r2SCAN meta-GGA predicts that Ce2MgSi2 (space group P4/mbm) has a density of 4.99 g/cm³, an energy above competing phases of -60 meV/atom, a cohesive energy of 4.47 eV/atom and a states at Fermi level of 0.62 per eV per atom.
r2SCAN meta-GGA gives Ca2BiInO6 (space group R3, no. 146) a density of 6.09 g/cm³, an energy above competing phases of 20 meV/atom and a cohesive energy of 4.74 eV/atom.